Computed values

| formula | symmetry | theory | result |
|---|---|---|---|
| Rh₁₂Mg₂P₇ | P6̄ | r²SCAN | mean Mg Bader volume 6.0 Å^3; mean Rh Bader volume 15.6 Å^3; mean P Bader volume 13.5 Å^3 |
| CuNiCl₆ | R3̄ | GGA-PBEsol | DOS near E_F (about ±0.2 eV) 1.037 states/eV per atom |